[PET-OMAD-S (machine-learned potential)] CN3Ti4 in P4/mmm: cell volume (8 atoms) = 75.33 Å³
[PET-OMat-S (machine-learned potential)] VAlC2 in P3m1: cell volume V = 43.90 Å³, number of formula units Z = 1
[r2SCAN] SnGeSe2 in R-3m: unit cell volume (hexagonal axes, 24 atoms) = 591.4 Å³
[r2SCAN+U] MgMn2O4 in I41/amd: unit cell volume (Z = 4) = 306.0 Å³, volume per atom = 10.93 Å³